Within r2SCAN, YRh4In (F-43m) is found to have a density of states at the Fermi level of 1.07 per eV per atom.
Within r2SCAN, CaNi₂Si₂ (I4/mmm) is found to have a density of states at the Fermi level of 0.54 per eV per atom.
Within r2SCAN, CaPdGa₂Al₄ (P4/mmm) is found to have a density of states at the Fermi level of 0.28 per eV per atom.
Within r2SCAN+rVV10, Cu₂MnAlTe₄ (I4̄2m) is found to have a density of states at the Fermi level of 0.36 per eV per atom.
Within r2SCAN, LaSnSi (Cmcm) is found to have a density of states at the Fermi level of 0.42 per eV per atom.
TaRh₅Zn₄ (P4/mmm) was studied in r2SCAN, where its density of states at the Fermi level equals 0.39 per eV per atom.
La₃PdAg₂ (Cmmm) was studied in r2SCAN, where its density of states at the Fermi level equals 0.86 per eV per atom.
Y8P3S4 (C2/m) was studied in r2SCAN, where its density of states at the Fermi level equals 0.36 per eV per atom.
Within r2SCAN, Sc₄P₃S (Pm3̄m) is found to have a density of states at the Fermi level of 0.22 per eV per atom.
Within r2SCAN, PtBe (Pm3̄m) is found to have a density of states at the Fermi level of 0.41 per eV per atom.
Within r2SCAN+U, Sr₃Ca₅Mn₇FeO₂₄ (Cm) is found to have a density of states at the Fermi level of 0.047 per eV per atom.
Within r2SCAN, Pd₆Cu₂Si (P4₂/mnm) is found to have a density of states at the Fermi level of 0.30 per eV per atom.